HSE06 with spin-orbit coupling where it matters, averaged at 300 K, over all directions gives ZnYAsO in P4/nmm an average hole effective mass (HSE06) of 0.44 m0.
HSE06 with spin-orbit coupling where it matters, averaged at 300 K, over all directions predicts that PtGeS in Pca2_1 has an average hole effective mass (HSE06) of 0.43 m0.